Calculated properties

C12H8Br2O4S2 [C2/c] was studied in r²SCAN+rVV10, where its unit cell volume equals 1323 Å³, its number of formula units Z equals 4 and its volume per atom equals 11.81 Å³.

Within HSE, hexagonal ZrO [P-62m] is found to have a unit cell volume of 76.14 Å³, a number of formula units Z of 3 and a volume per atom of 12.69 Å³.